Task: estimate the DFT-r2SCAN result for GaMo4Se8 in F-43m.
Answer: unit cell volume (52 atoms) 1077 Å³

Task: estimate the PET-OMAD-S (machine-learned potential) result for HfLiGa in P-6m2, no. 187.
Answer: unit cell volume (3 atoms) 49.33 Å³ and volume per atom 16.44 Å³

Q: What does PET-OMAD-S (machine-learned potential) give for TaNb₃C₄ in Cmmm, no. 65?
A: The unit cell volume is 176.2 Å³ and the number of formula units Z is 2.

Task: estimate the DFT-PBEsol result for Pb₂BiTaO₆ in P4/mmm, no. 123.
Answer: unit cell volume (10 atoms) 150.1 Å³

Task: estimate the EAM (force field) result for Ag₃Al in R-3m, no. 166.
Answer: unit cell volume (hexagonal axes) 202.2 Å³ and number of formula units Z 3

Q: What does r2SCAN+SOC give for BaPtZnIn in R3m?
A: The unit cell volume (hexagonal axes, 12 atoms) is 319.1 Å³.

Task: estimate the rVV10 result for TaSn₂S₆ in C2/m, no. 12.
Answer: unit cell volume (18 atoms) 414.8 Å³

Q: What does DFT-HSE06 give for Y₅Mg in P-6m2, no. 187?
A: The unit cell volume (6 atoms) is 196.4 Å³ and the volume per atom is 32.73 Å³.

Q: What does DFT-r2SCAN give for CaSi₂B₂O₈ in P-1, no. 2?
A: The unit cell volume (26 atoms) is 216.6 Å³.

Task: estimate the HISS+SOC result for Ta₂W₂Mo in I4mm, no. 107.
Answer: unit cell volume (Z = 2) 164.5 Å³

Task: estimate the vdW-DF3-opt2 result for In₂AlAs₃ in Imm2, no. 44.
Answer: unit cell volume (12 atoms) 322.1 Å³

Task: estimate the DFT-PBE result for ScAsO4 in I-4.
Answer: unit cell volume 277.6 Å³ and number of formula units Z 2

Q: What does r2SCAN+rVV10 give for Fe2SBr2 in Ibam?
A: The unit cell volume is 978.8 Å³, the number of atoms in the cell is 40 and the volume per atom is 24.47 Å³.

Task: estimate the DFT-PBEsol result for BaNiGe in Pnma, no. 62.
Answer: unit cell volume 303.0 Å³ and number of formula units Z 4

Task: estimate the PET-OMat-S (machine-learned potential) result for RhPt₃ in Pm-3m, no. 221.
Answer: unit cell volume (Z = 1) 60.85 Å³

Task: estimate the r2SCAN+rVV10 result for K₃Rh₉In₃Sn₈ in R-3m, no. 166.
Answer: unit cell volume (hexagonal axes, 69 atoms) 1608 Å³

Task: estimate the DFT-r2SCAN result for NiAs-type PtSb in P63/mmc.
Answer: unit cell volume (4 atoms) 83.53 Å³

Q: What does HSE06+D3 give for Ir₄S₃OCl₄ in P3m1, no. 156?
A: The unit cell volume is 225.8 Å³, the number of atoms in the cell is 12 and the volume per atom is 18.81 Å³.

Q: What does DFT-PBEsol give for TiIn₃ in I4/mmm, no. 139?
A: The unit cell volume is 164.1 Å³, the number of atoms in the cell is 8 and the volume per atom is 20.52 Å³.

Task: estimate the WC result for CuCo₂Al₃ in P4/mmm, no. 123.
Answer: unit cell volume 71.47 Å³, number of atoms in the cell 6 and volume per atom 11.91 Å³

Q: What does DFT-r2SCAN give for rutile PtO₂?
A: The unit cell volume (6 atoms) is 65.34 Å³.

Q: What does DFT-PBEsol give for ThAl in Cmcm?
A: The unit cell volume is 206.8 Å³ and the number of atoms in the cell is 8.

Q: What does PET-OMat-S (machine-learned potential) give for Y₂Mn₂Ga₂Si in C2/m, no. 12?
A: The unit cell volume is 266.5 Å³, the number of formula units Z is 2 and the volume per atom is 19.04 Å³.

Q: What does DFT (LDA) give for Ag in Fm-3m?
A: The unit cell volume is 63.54 Å³ and the number of atoms in the cell is 4.